| compound | space group | method | V/N [Å^3/atom] |
|---|---|---|---|
| Ba2N2Pt | I4/mmm, #139 | r²SCAN | 22.5 |